Computed values

When ScZrMo$_2$C$_3$ (Cm, no. 8) is calculated with r2SCAN, the energy above the convex hull is 67 meV atom⁻¹, the atomization energy per atom is 6.77 eV atom⁻¹, the electronic density of states at the Fermi level N(E$_F$) is 0.36 per eV per atom, the bare Sommerfeld coefficient is 5.88 mJ/(mol K²) and the calculated density is 6.59 g/cc.
When La$_5$Pb$_3$As (P6$_3$/mcm, no. 193) is calculated with r2SCAN, the energy above the convex hull is 16 meV atom⁻¹, the atomization energy per atom is 4.49 eV atom⁻¹, the electronic density of states at the Fermi level N(E$_F$) is 0.15 per eV per atom, the bare Sommerfeld coefficient is 3.06 mJ/(mol K²), the calculated density is 7.68 g/cc and the energy of formation including the spin-orbit interaction is -1.073 eV atom⁻¹.
When LaCuO3 (R-3c) (-1.5% biaxial strain in the (10-10) plane) is calculated with PBEsol+DMFT, the Sommerfeld coefficient is 3.550 mJ/(mol K²).
We ran r2SCAN on V11W2 (R-3m) and found that its energy above the convex hull is 77 meV atom⁻¹, its atomization energy per atom is 5.14 eV atom⁻¹, its electronic density of states at the Fermi level N(E$_F$) is 0.59 per eV per atom, its bare Sommerfeld coefficient is 18.2 mJ/(mol K²), its calculated density is 8.53 g/cc and its energy of formation including the spin-orbit interaction is 0.046 eV atom⁻¹.
When Sc$_3$Ge$_2$ (I4/mcm, no. 140) is calculated with PET-OMat, harmonic, on a structure that the potential relaxed and DFT didn't, the edge ratio ν$_{high}$/ν$_{low}$ of the lowest-lying vibrational band gap predicted by an ML potential (1 for a gapless spectrum) is 1.13, the zero-point energy from a machine-learned potential is 31.2 meV atom⁻¹ and the MLIP vibrational entropy S$_{vib}$ at 298 K is 164.0 J/(mol K).
When NiCo4S8 (F-43m) is calculated with r2SCAN, the heat capacity at 50 K and constant volume is 40 J/(mol K), the heat capacity at 100 K and constant volume is 134 J/(mol K), the heat capacity at 200 K and constant volume is 246 J/(mol K), the heat capacity at 298 K and constant volume is 285 J/(mol K), the heat capacity at 600 K and constant volume is 313 J/(mol K) and the heat capacity at 1000 K and constant volume is 320 J/(mol K).
We ran r2SCAN+rVV10 on Ca3LaY2Te6 (C2/m) and found that its energy above the convex hull is 37 meV atom⁻¹, its atomization energy per atom is 4.64 eV atom⁻¹, its electronic density of states at the Fermi level N(E$_F$) is 0.44 per eV per atom, its bare Sommerfeld coefficient is 12.4 mJ/(mol K²), its calculated density is 5.38 g/cc and its energy of formation including the spin-orbit interaction is -1.751 eV atom⁻¹.
When La$_3$Lu$_5$Pd$_4$ (P4/mmm, no. 123) (element: La, at: X) is calculated with a learned potential, harmonic, at constant volume, without any electrons' part, on a structure that the potential relaxed and DFT didn't, the constant-volume heat capacity C$_V$ at 298 K (MLIP, harmonic approximation) is 295 J/(mol K).
We ran PBEsol+DMFT at 600 K with a fixed double counting on La$_{12}$Co$_6$Tl (Im$\bar{3}$, no. 204) and found that its magnetic-ion share of the DMFT DOS at the gap edge where that share is smaller (0 if gapless or if a wide band sets the gap) is 0.00 % and its electronic heat capacity coefficient by DMFT is 46.0 mJ/(mol K²).
When CrB4 (Immm) (-1.6% uniaxial strain along [100]) is calculated with PBEsol+DMFT, the Sommerfeld coefficient is 1.020 mJ/(mol K²).
When La$_2$Au$_4$Ga$_3$Bi (P$\bar{4}$m2, no. 115) is calculated with r2SCAN, the energy above the convex hull is 67 meV atom⁻¹, the atomization energy per atom is 3.91 eV atom⁻¹, the electronic density of states at the Fermi level N(E$_F$) is 0.47 per eV per atom, the bare Sommerfeld coefficient is 11.1 mJ/(mol K²), the calculated density is 10.97 g/cc and the energy of formation including the spin-orbit interaction is -0.678 eV atom⁻¹.
When WMo$_8$ (I4/mmm, no. 139) is calculated with r2SCAN, the energy above the convex hull is 5 meV atom⁻¹, the atomization energy per atom is 5.89 eV atom⁻¹, the electronic density of states at the Fermi level N(E$_F$) is 0.56 per eV per atom, the bare Sommerfeld coefficient is 11.88 mJ/(mol K²), the calculated density is 11.2 g/cc and the energy of formation including the spin-orbit interaction is 0.006 eV atom⁻¹.
We ran r2SCAN+rVV10 on amorphous 70.5SiO$_2$·10.4CaO·13.2Na$_2$O·5.9MgO (remark: a learned potential made the glass) and found that its vibrational contribution to the entropy at 300 K is 2.03 k_B per atom and its zero-point energy per atom is 90.8 meV atom⁻¹.
We ran PBEsol+DMFT on TaVSi2As2 (P4mm) and found that its Sommerfeld coefficient is 5.976 mJ/(mol K²).
When Ru$_5$CoNi$_2$ (I4/mmm, no. 139) is calculated with PBEsol+DMFT, the Sommerfeld coefficient is 60.584 mJ/(mol K²).
When Ta2Ni9Au (P4/mmm) is calculated with r2SCAN, the energy above the convex hull is 32 meV atom⁻¹, the atomization energy per atom is 5.30 eV atom⁻¹, the electronic density of states at the Fermi level N(E$_F$) is 0.25 per eV per atom, the bare Sommerfeld coefficient is 7.2 mJ/(mol K²), the calculated density is 12.45 g/cc and the energy of formation including the spin-orbit interaction is -0.209 eV atom⁻¹.